HSE06 predicts that Li3RhO4 (space group Cmmm) has a net magnetic moment of 0.00 μB per formula unit.

r2SCAN gives CoMoTiW (space group Imm2) (remark: another spin order may be lower) a net magnetic moment of 1.42 μB per formula unit.